DFT results

TaVSi<sub>4</sub> [P2]
functional: DFT-r2SCAN
shortest Si–Si distance: 2.45 Å
first-neighbor distance r(V–Si): 2.49 Å
first-neighbor distance r(Ta–Si): 2.57 Å

amorphous S-Ge-Te-Se (30 at.% Ge, 20 at.% Te and 5 at.% Se, balance S)
functional: DFT-r2SCAN
remark: a learned potential made the glass
low-frequency dielectric constant: 9.05

Ti(0001) on a La<sub>2</sub>O<sub>3</sub>(0001) substrate
functional: r²SCAN+rVV10
remark: this method failed a lab check: a work of adhesion's change between two substrates
W<sub>sep</sub>: 2.14 J/m²
work of adhesion (capped at twice the metal surface energy): 2.14 J/m²
wetting angle: 96 °

Rb<sub>3</sub>LiMn<sub>2</sub>Cl<sub>8</sub> [P-3m1]
functional: r²SCAN+U+rVV10
first-neighbor distance r(Mn–Cl): 2.30 Å
first-neighbor distance r(Li–Cl): 2.55 Å
first-neighbor distance r(Rb–Cl): 3.10 Å

Na2CdGe2Se6 [Cc]
functional: HSE06+D3
cell length a: 7.422 Å
lattice constant b: 13.053 Å
length of lattice vector c: 11.911 Å
beta: 98.01 °

RhPtZn4Si2 [P-6m2]
functional: DFT-r2SCAN
interband part of Im ε(ω) at a photon energy of 3 eV: 15
interband part of Im ε(ω) at a photon energy of 5 eV: 9.6

(10-10) Ge<sub>2</sub>Si surface [P-3m1], 13.7 Å film, hydrogen-capped
functional: DFT (LDA)
valence band maximum below the vacuum level: 4.60 eV

Cmc21 Bi2GeO5(110) on Cmcm InI(111)
functional: r²SCAN+rVV10
W<sub>sep</sub>: 0.588 J/m²
shortest nearest-neighbour distance across the interface: 2.26 Å
interfacial dipole energy: -1.24 eV

BaCaAg<sub>2</sub>As<sub>2</sub> [P-3m1]
functional: optB88-vdW
min. optical phonon freq. at Γ (imag. as negative): 31.97 cm⁻¹

MnNiSi [P-62m]
functional: DFT-r2SCAN
ρλ along the worst axis: 29.6 ×10⁻¹⁶ Ω m²
current spin polarisation P: 63 %

Mg<sub>3</sub>ZnO<sub>4</sub> [Pm-3m]
functional: strained cells' stresses (r²SCAN)
input longitudinal modulus for the AMSET calculation: 332 GPa

Cs<sub>2</sub>NaGaI<sub>4</sub> [P2/m]
functional: PET-OMat-S (machine-learned potential)
min. optical phonon freq. at Γ (imag. as negative): 19.66 cm⁻¹

MgHfAu<sub>2</sub> [Fm-3m], on the lattice of MgHfPd2
functional: LAK
average DOS within approximately ±0.2 eV of the Fermi level: 0.444 states/eV per atom
mean carrier speed at the Fermi energy: 7.306 10⁵ m/s

Sc<sub>5</sub>Sn<sub>3</sub>S [P6<sub>3</sub>/mcm]
functional: DFT-r2SCAN
electronic density of states N(E<sub>F</sub>) with SO coupling: 0.55 per eV per atom

C<sub>7</sub>H<sub>6</sub>S<sub>4</sub> [P2<sub>1</sub>/c]
functional: r²SCAN+rVV10
E<sub>f</sub>: 0.04 eV atom⁻¹

Li2LaAlO4 [I-42m]
functional: r²SCAN+D3(BJ)
static dielectric constant: 13.0

Cs<sub>3</sub>RbBr<sub>4</sub> [Cmmm]
functional: DFT-HSE06
theoretical VBM–CBM gap: 5.42 eV

HfTiNbRh [P4mm]
functional: DFT-r2SCAN
E<sub>f</sub>: -0.44 eV atom⁻¹

Nb<sub>2</sub>CoSi<sub>2</sub> [C2/m]
functional: DFT-r2SCAN
number of 4d electrons per niobium atom in filled states: 4.4
occupied Nb 4d band centre relative to E<sub>F</sub>: -2.69 eV
number of 3d electrons per cobalt atom in filled states: 8.0
occupied Co 3d band centre relative to E<sub>F</sub>: -2.33 eV
number of 3p electrons per silicon atom in filled states: 2.9
occupied Si 3p band centre relative to E<sub>F</sub>: -4.17 eV

Pt(111) on a tetragonal zirconia-structured ZrO<sub>2</sub>(001) substrate
functional: r²SCAN+rVV10
remark: this method failed a lab check: a work of adhesion's change between two substrates
W<sub>sep</sub>: 1.11 J/m²
work of adhesion (capped at twice the metal surface energy): 1.11 J/m²
wetting angle: 118 °

InTe (indium monotelluride) [R3m]
functional: r²SCAN with spin–orbit coupling
remark: The undoped crystal's own electrons and holes change the coefficient by 10 μV/K or more up to 10¹⁸ per cm³ at 900 K, and the second set's often at heavier doping and lower temperature too. Those values hang on the gap, and on giving electrons and holes the same relaxation time. r2SCAN usually makes a gap too narrow. HSE06 gives these bands a gap of 0.90 eV
intrinsic a-axis conductivity per unit relaxation time (σ<sub>a</sub>/τ) at T = 600 K: 0.0064 ×10¹⁸ per Ω m s
intrinsic a-axis conductivity per unit relaxation time (σ<sub>a</sub>/τ) at T = 900 K: 0.098 ×10¹⁸ per Ω m s
relaxation-time-normalized electrical conductivity of the undoped crystal parallel to the c axis at 600 K: 0.017 ×10¹⁸ per Ω m s
relaxation-time-normalized electrical conductivity of the undoped crystal parallel to the c axis at 900 K: 0.23 ×10¹⁸ per Ω m s

Sn<sub>3</sub>Sb<sub>2</sub>Se<sub>6</sub> [P-3]
functional: r²SCAN+rVV10
V<sub>zz</sub> at the Sb nucleus: -18.2 ×10²¹ V/m²
EFG asymmetry (Sb): 0.00
modulus of the antimony nuclear quadrupole coupling e²Qq/h: 238 MHz
maximum antimony nuclear quadrupole resonance (NQR) frequency: 71.5 MHz
V<sub>zz</sub> at the Se nucleus: -20.3 ×10²¹ V/m²
EFG asymmetry (Se): 1

luzonite-type InGa<sub>3</sub>N<sub>4</sub>, at 600 K
functional: DFT-r2SCAN
phonon frequency below which 50% of the heat is carried for a grain size of 100 nm: 147 cm⁻¹
phonon frequency below which 90% of the heat is carried for a grain size of 100 nm: 236 cm⁻¹

EuAl<sub>2</sub>Se<sub>2</sub>S<sub>2</sub> [Cccm]
functional: r²SCAN+rVV10
ΔE<sub>hull</sub>: 6 meV/atom
atomization energy per atom: 4.61 eV atom⁻¹
volumetric mass density: 4.17 g/cc